DFT-r2SCAN predicts that Pr2O2S (P-3m1) (remark: other calculations of this phase find no net moment) has a magnetic moment of 4.0 μB/formula unit.
DFT-r2SCAN predicts that HfTi2HgC2Bi (R3m) has a magnetic moment of 0.00 μB/formula unit.
r2SCAN+U predicts that MoInZn2O5 (R3m, no. 160) (remark: the magnetic order is undecided) has a magnetic moment of 3.00 μB/formula unit.
DFT-r2SCAN predicts that Pt6B (C2/c) has a magnetic moment of 0.00 μB/formula unit.
r2SCAN+U predicts that TiNiNa2O4 (P2/m, no. 10) has a magnetic moment of 0.00 μB/formula unit.
PBE+U predicts that Cr2MgSi2O8 (P-3c1, no. 165) (remark: another spin order may be lower) has a magnetic moment of 6.01 μB/formula unit.
DFT-r2SCAN gives YCa2H7 (P3m1, no. 156) a magnetic moment of 0.00 μB/formula unit.
r2SCAN+U+rVV10 gives C7H10CoN2O11 (P-1, no. 2) a magnetic moment of 3.00 μB/formula unit.
DFT-r2SCAN gives Pt3B2S6 (P6/m) a magnetic moment of 0.00 μB/formula unit.
DFT (LDA) gives CoPd6Fe (P4/mmm, no. 123) a magnetic moment of 7.03 μB/formula unit.
r2SCAN+rVV10 gives Cu2K2GeS4 (P2/c, no. 13) a magnetic moment of 0.00 μB/formula unit.
DFT-r2SCAN gives Ni9Mg2Ca (R-3m, no. 166) a magnetic moment of 3.86 μB/formula unit.
DFT-r2SCAN predicts that Os7Lu4Ge6 (Im-3m, no. 229) has a magnetic moment of 1.48 μB/formula unit.
DFT (LDA) gives GeMnO3 (R-3, no. 148) (remark: other calculations of this phase find no net moment) a magnetic moment of 3.0 μB/formula unit.
DFT-r2SCAN gives K2IrBr6 (C2/m) a magnetic moment of 1.00 μB/formula unit.
DFT-r2SCAN gives AlPdGd (Pnma, no. 62) a magnetic moment of 0.00 μB/formula unit.
DFT-PBE gives Nb2Ta3ZrN3 (Cm, no. 8) a magnetic moment of 0.00 μB/formula unit.
r2SCAN+rVV10 gives K18SbP5 (P-6m2) a magnetic moment of 0.00 μB/formula unit.
DFT-r2SCAN predicts that NpY2La3N6 (C2/m, no. 12) has a magnetic moment of 0.00 μB/formula unit.
DFT-r2SCAN gives manganese monogermanide (MnGe) (C2/m, no. 12) a magnetic moment of 0.00 μB/formula unit.
DFT-r2SCAN predicts that nickel(III) oxide (Ni2O3) (R-3c, no. 167) has a magnetic moment of 2.0 μB/formula unit.
DFT-r2SCAN predicts that Al3Pd4Ge (R3, no. 146) has a magnetic moment of 0.00 μB/formula unit.
DFT-PBEsol predicts that La2MoN2O2 (P-6m2) (remark: another spin order may be lower) has a magnetic moment of 1.04 μB/formula unit.
DFT-PBEsol gives Heusler MgNi2In (Fm-3m) a magnetic moment of 0.00 μB/formula unit.